DFT results

| Crystal | Space group | Method | Result |
|---|---|---|---|
| Hf4Ru5In | P4/mmm | r²SCAN | shear modulus 105 GPa; Young's modulus 268 GPa; Poisson ratio 0.28; density 13.2 g/cm³; hydrostatic bulk modulus 204 GPa; universal anisotropy index 0.18 |
| MnBe2SrF8 | No. 12 | r²SCAN+U | electron density of states mass 0.38 m_e; effective density of conduction states at 300 K 5.9e+18 per cm³; distance to the next conduction band of its spin 2.13 eV; distance to the conduction bottom of the other spin 0.23 eV; hole mass 37 m_e; hole density of states mass 17 m_e |
| Zn6YSr2 | No. 191 | r²SCAN | mean Bader basin volume (Sr) 19.4 Å³; mean Bader basin volume (Y) 18.4 Å³; mean Bader basin volume (Zn) 24.9 Å³ |
| AgPtPd | No. 156 | r²SCAN | plasma frequency 6.45 eV; rms Fermi velocity 4.87 ×10⁵ m/s; resistivity times mean free path 7.05 ×10⁻¹⁶ Ω m²; lowest plasma frequency 5.26 eV; highest plasma frequency 6.97 eV; resistivity times mean free path along best axis 5.91 ×10⁻¹⁶ Ω m² |